[DFT-r2SCAN] Ca2Pd3CuSb4 (space group P-4m2): density = 7.05 g/cm³
[r2SCAN+D4] Li2Ag4Te3 (space group P-3m1): density = 6.35 g/cm³
[DFT-r2SCAN] Lu2MnNi2 (space group Immm): density = 9.804 g/cm³, mean distance to the nearest neighbour = 2.586 Å, lattice constant a = 4.141 Å, lattice constant b = 5.345 Å, lattice constant c = 7.992 Å, mean distance from Lu to its 15 nearest neighbours = 3.121 Å
[DFT-r2SCAN] tetragonal Zn2TiO4: density = 5.34 g/cm³, energy above competing phases = 13 meV/atom, cohesive energy = 5.07 eV/atom [expt.: Zn2TiO4 (spinel, Fd-3m): density 5.12 g/cm³]
[r2SCAN+rVV10] amorphous Zr70Ti30 oxide (remark: a learned potential made the glass): density = 5.095 g/cm³, Young's modulus = 144 GPa, mean coordination of the cations = 6.35, mean bond length = 2.084 Å, formation energy = -3.56 eV/atom
[r2SCAN+rVV10] SrTi(BO3)2 (space group R-3): density = 3.77 g/cm³, energy above competing phases = 25 meV/atom, cohesive energy = 6.75 eV/atom
[r2SCAN+rVV10] amorphous Ge21As5Se74 (remark: a learned potential made the glass): density = 4.212 g/cm³, Young's modulus = 13.4 GPa, mean coordination = 2.47, mean bond length = 2.382 Å, formation energy = -0.123 eV/atom
[r2SCAN+rVV10] LaBiZnO4 (space group Pc): density = 7.72 g/cm³, energy above competing phases = 95 meV/atom, cohesive energy = 5.06 eV/atom
[r2SCAN+rVV10] Cu2CdO4 (space group I41/a): density = 6.83 g/cm³, energy above competing phases = -66 meV/atom, cohesive energy = 3.89 eV/atom
[DFT-r2SCAN] Zr3MoN5 (space group C2/m): density = 6.92 g/cm³, energy above competing phases = 69 meV/atom, cohesive energy = 6.65 eV/atom, states at Fermi level = 0.12 per eV per atom
[r2SCAN+rVV10] amorphous Ti65Al35 oxide (remark: a learned potential made the glass): density = 3.66 g/cm³
[DFT-PBEsol] GdNi3PdIn (space group R3m): density = 10.23 g/cm³, mean distance to the nearest neighbour = 2.621 Å, lattice constant a = 4.960 Å, lattice constant c = 12.67 Å, mean distance from Ni to its 6 nearest neighbours = 2.504 Å, mean distance from Pd to its 6 nearest neighbours = 2.551 Å
[DFT-r2SCAN] UPt4Ge12 (space group Im-3): density = 9.78 g/cm³
[r2SCAN+rVV10] a-Al19Ti9.1Si8.4O63.5 (remark: a learned potential made the glass): density = 3.203 g/cm³, Young's modulus = 118 GPa, mean coordination of the cations = 4.73, mean bond length = 1.814 Å, formation energy = -3.16 eV/atom
[DFT-r2SCAN] Nd2RuC4 (space group Ibam): density = 6.91 g/cm³, energy above competing phases = -8 meV/atom, states at Fermi level = 0.13 per eV per atom
[DFT-r2SCAN] L12 TiCo3 (space group Pm-3m): density = 8.08 g/cm³, cohesive energy = 4.88 eV/atom, states at Fermi level = 0.85 per eV per atom